First-principles data

Within r2SCAN, V3CrMn [Cmcm] is found to have an electronic density of states at the Fermi level N(E_F) of 0.61 per eV per atom. Mg4Pt2Ga3 [C2/m] was studied in r2SCAN, where its electronic density of states at the Fermi level N(E_F) equals 0.25 per eV per atom. YbMgSn [P-62m] was studied in r2SCAN, where its electronic density of states at the Fermi level N(E_F) equals 0.16 per eV per atom. YPd8P2 [C2/m] was studied in r2SCAN, where its electronic density of states at the Fermi level N(E_F) equals 0.40 per eV per atom. Sr2ZnRuO6 [P21/c] was studied in r2SCAN, where its electronic density of states at the Fermi level N(E_F) equals 0.47 per eV per atom. Within r2SCAN+rVV10, Na3MnPu2Se6 [C2/m] is found to have an electronic density of states at the Fermi level N(E_F) of 0.29 per eV per atom. Zr2TaC3 [I4/mmm] was studied in r2SCAN, where its electronic density of states at the Fermi level N(E_F) equals 0.21 per eV per atom. Within r2SCAN, SrNiGa [P4/nmm] is found to have an electronic density of states at the Fermi level N(E_F) of 0.72 per eV per atom. Within r2SCAN+rVV10, Hg2TeS [R3m] is found to have an electronic density of states at the Fermi level N(E_F) of 0.044 per eV per atom. Within r2SCAN, In3Al [P4/mmm] is found to have an electronic density of states at the Fermi level N(E_F) of 0.42 per eV per atom. Ac2AgAu3 [Pmm2] was studied in r2SCAN, where its electronic density of states at the Fermi level N(E_F) equals 0.55 per eV per atom. Within r2SCAN, Mg2RhAl [P4mm] is found to have an electronic density of states at the Fermi level N(E_F) of 0.35 per eV per atom.